SrFe4Si6 in I-42m by DFT (r2SCAN) -> resistivity–mean free path product along the worst axis 894 ×10⁻¹⁶ Ω m²